r²SCAN predicts that NbMo4Cr (P4/mmm) has an interband ε2 (3 eV) of 24 and an interband ε2 (5 eV) of 19. r²SCAN gives Ca2Au4InGe3 (P-4m2) an interband ε2 (3 eV) of 12 and an interband ε2 (5 eV) of 6.5. r²SCAN predicts that VMnCo4Si2 (R-3m) has an interband ε2 (3 eV) of 34 and an interband ε2 (5 eV) of 9.7. r²SCAN gives ZrNbMo2 (P4/mmm) an interband ε2 (0.5 eV) of 80, an interband ε2 (0.75 eV) of 53, an interband ε2 (1 eV) of 35, an interband ε2 (1.25 eV) of 31, an interband ε2 (1.5 eV) of 17 and an interband ε2 (2 eV) of 17. r²SCAN gives RhPt6Cu5 (Immm) an interband ε2 (0.5 eV) of 188, an interband ε2 (0.75 eV) of 112, an interband ε2 (1 eV) of 67, an interband ε2 (1.25 eV) of 46, an interband ε2 (1.5 eV) of 34 and an interband ε2 (2 eV) of 20. r²SCAN predicts that YbAu (Pm-3m) has an interband ε2 (3 eV) of 10 and an interband ε2 (5 eV) of 3.9. r²SCAN+U predicts that rutile molybdenum(IV) oxide has an interband ε2 (0.5 eV) of 13, an interband ε2 (0.75 eV) of 14, an interband ε2 (1 eV) of 6.7, an interband ε2 (1.25 eV) of 5.0, an interband ε2 (1.5 eV) of 6.9 and an interband ε2 (2 eV) of 3.1. r²SCAN gives Ba4RhGa3 (Pmm2) an interband ε2 (0.5 eV) of 42, an interband ε2 (0.75 eV) of 28, an interband ε2 (1 eV) of 20, an interband ε2 (1.25 eV) of 19, an interband ε2 (1.5 eV) of 14 and an interband ε2 (2 eV) of 15.